compound  space group  theory  result
In2AlAs3  I4/mmm  r2SCAN+rVV10  volume of the unit cell 254.7 Å³; number of atoms in the cell 12
orthorhombic Fe5Ga3  Cmmm  DFT-PBEsol  volume of the unit cell (16 atoms) 189.5 Å³